CuPdSe in C2/m by r2SCAN → average QTAIM atomic volume of Cu 12.1 Å³, average QTAIM atomic volume of Pd 17.0 Å³, average QTAIM atomic volume of Se 20.6 Å³
AlZnAu6Ba2 in R-3m by r2SCAN → Fermi-level density of states g(EF) in the presence of SOC 0.42 per eV per atom
CaZnAsF in P4/nmm by r2SCAN → mean Ca on-site force constant 84 N/m, mean Zn on-site force constant 83 N/m, mean As on-site force constant 119 N/m, mean F on-site force constant 79 N/m
GaAuZr2 in I4/mmm by PBEsol → incompressibility 131 GPa